Calculated properties

When Al4W2Ca (space group I4/mmm, tetragonal) is calculated with DFT (r2SCAN), the real part of the dielectric function at 633 nm is 3.1 and the ε2 at 633 nm is 15.

When P4_2/mnm magnesium fluoride (110) on R-3m NaTmS2(0001) is calculated with r2SCAN+rVV10, the work of separation (WoS) is 0.43 J m⁻², the shortest interfacial contact distance is 2.15 angstrom and the interface dipole Δ is 0.19 eV.

We ran DFT (r2SCAN) on MgAg2GeSe4 (space group I-4, tetragonal) and found that its magnetic moment is 0.00 μB per atom.

We ran r2SCAN + SOC on erniggliite (SnTl2As2S6) (remark: The undoped crystal's own electrons and holes change the coefficient by 10 μV/K or more up to 10¹⁸ per cm³ at 900 K, and the second set's often at heavier doping and lower temperature too. Those values hang on the gap, and on giving electrons and holes the same relaxation time. r2SCAN usually makes a gap too narrow. HSE06 gives these bands a gap of 1.64 eV) and found that its relaxation-time-normalized electrical conductivity of the undoped crystal at 900 K is 0.0053 ×10¹⁸ per Ω m s.

We ran r2SCAN+rVV10 on ordered InI0.75Br0.25 (space group P2/c, monoclinic) and found that its volume is 36.0 Å³ per atom.

When Ta2TiB4 (space group Immm, orthorhombic) is calculated with DFT (r2SCAN), the imaginary dielectric function ε2 (interband only) at 0.5 eV is 47, the imaginary dielectric function ε2 (interband only) at 0.75 eV is 39, the imaginary dielectric function ε2 (interband only) at 1 eV is 37, the imaginary dielectric function ε2 (interband only) at 1.25 eV is 31, the imaginary dielectric function ε2 (interband only) at 1.5 eV is 27 and the imaginary dielectric function ε2 (interband only) at 2 eV is 20.

When Cu4RhNb (space group F-43m, cubic) (P = 6 GPa) is calculated with r2SCAN+rVV10, the volume is 12.2 Å³ per atom.

When Mg6Pb2Se4Te3S (space group Fmm2, orthorhombic) is calculated with DFT (r2SCAN), the calculated energy band gap is 1.55 eV.